Calculated properties

Calculations on MgIn2Se4 (magnesium indium selenide) [Fd-3m] with r2SCAN's bands and phonons, by Fröhlich's formula yield a Fröhlich coupling constant α of the more strongly coupled carrier (r2SCAN phonons) of 1.3.